r2SCAN with HSE06 band edges run on MgZnO2 [P3m1], Tm_Zn, in the growth limit that most favours this defect finished: formation energy (E_F = E_g/2) = 0.04 eV
HSE run on chalcopyrite BeSiAs2 [I-42d], C on As's site finished: charge-state transition level (0/1−) referenced to the VBM = 0.06 eV, charge-state transition level (0/1−) under the CBM = 1.60 eV
r2SCAN+rVV10 run on C2H4CdIN5 [P21/c] finished: C11 = 27.3 GPa, C12 = 19.9 GPa, C13 = 8.8 GPa, C22 = 23.7 GPa, C23 = 11.3 GPa, C33 = 40.5 GPa
r²SCAN run on HfSiAs [P4/nmm] finished: average imaginary part of the interband relative permittivity (800–2500 nm) = 16
r2SCAN with independent particles and HSE06's gap, at long wavelengths run on Hg5S4O14 [C2], gap: HSE06, wavelength: 589, thickness: 500 finished: static refractive index in the independent-particle approximation = 1.95, Δn(ω→0) in the IPA = 0.485
r²SCAN run on Ag2GaSe2S [Cc] finished: heat of formation = -0.35 eV per atom
GGA-PBEsol run on Hf3Rh2CuGaAl2 [Amm2], (010) surface, 12.4 Å film finished: DOS within ~0.2 eV of E_F = 0.601 states/eV per atom
r2SCAN+rVV10 run on BaCaMnTe3 [Cmcm] finished: ⟨V_Bader⟩(Ba) = 29.1 Å³, ⟨V_Bader⟩(Ca) = 14.4 Å³, ⟨V_Bader⟩(Mn) = 16.1 Å³, ⟨V_Bader⟩(Te) = 46.8 Å³
r2SCAN+rVV10 run on C6H14ClNO6 [P2_1] finished: energy separation between the two highest valence bands = 0.00 eV
r2SCAN+rVV10 run on rhombohedral B(10-11) on a hexagonal CdSe(10-10) substrate finished: separation work = 1.95 J/m^2, shortest film–substrate distance = 2.16 Å, interface dipole potential = 0.24 eV
r²SCAN run on HfZrRh2Cu2In2 [P-4m2] finished: n(Cu 3d) per atom summed over filled states = 9.7, centre of gravity of the occupied Cu 3d states with respect to the Fermi energy = -3.41 eV, n(In 5s) per atom summed over filled states = 1.1, centre of gravity of the occupied In 5s states with respect to the Fermi energy = -6.64 eV, n(In 5p) per atom summed over filled states = 2.5, centre of gravity of the occupied In 5p states with respect to the Fermi energy = -3.16 eV
r2SCAN+rVV10 run on Rb2SbBrCl6 [P-1] finished: ⟨V_Bader⟩(Rb) = 28.6 Å³, ⟨V_Bader⟩(Sb) = 12.6 Å³, ⟨V_Bader⟩(Br) = 42.8 Å³, ⟨V_Bader⟩(Cl) = 32.1 Å³
r2SCAN+U run on Pu7PBr12 [R-3] finished: resistivity–mean free path product along the worst axis = 211 ×10⁻¹⁶ Ω m², current spin polarization = 100 %
r²SCAN run on K4Fe2O5 [P2_1/c] finished: Néel point = 348 K, magnetic ordering temperature in the mean-field approximation = 1020 K, Curie–Weiss temperature = -1010 K
r²SCAN run on MnFeOTe [P2_1/m] finished: F_vib(50 K) = 39 meV/atom, F_vib(100 K) = 34 meV/atom, F_vib(200 K) = 15 meV/atom, F_vib(298 K) = -13 meV/atom, F_vib(600 K) = -143 meV/atom, F_vib(1000 K) = -372 meV/atom
r²SCAN run on Y4N2Se2S [C2/m] finished: electron Fröhlich coupling constant = 1.72, conduction-band polaron binding energy = 77 meV, electron-polaron mass m_pol = 1.2 m0, Frohlich coupling strength for holes = 1.72, hole-polaron binding energy E_b = 78 meV, hole polaron effective mass = 1.3 m0